Simulation summary

formula  space group  system  functional  remark  result
CuPSe  Pnma, #62  -  r²SCAN  metallic, and in good metals electrons carry most of the heat; the lattice part leaves out scattering by electrons, so may be too high  min. optical phonon freq. at Γ (imag. as negative) 45.70 1/cm; average lattice thermal conductivity at 300 K 6.652 W/m-K; isotopically pure lattice thermal conductivity κ$_{pure}$ at 300 K, averaged over x, y and z 6.737 W/m-K
BeHgSe$_2$  I$\bar{4}$2d, #122  -  r²SCAN  -  NN Be–Se separation 2.25 Å; NN Hg–Se separation 2.67 Å
Mg2Ni3Sn  R-3m  -  r²SCAN  -  shear modulus 59.4 GPa; E 152 GPa; ν 0.28; D$_{calc}$ 6.34 g/cm3; incompressibility K 116 GPa; universal anisotropic index 0.38
Mn$_2$LaP$_4$  I4/mmm, #139  j: 0.4, double counting: fixed, bands: pbesol, kelvin: 600  PBEsol+DMFT at 600 K with J = 0.4 eV and a fixed double counting  -  share of the density of states projected onto magnetic ions at the poorer gap edge in dynamical mean-field theory (0 if there is no gap or a wide band sets it) 0.00 %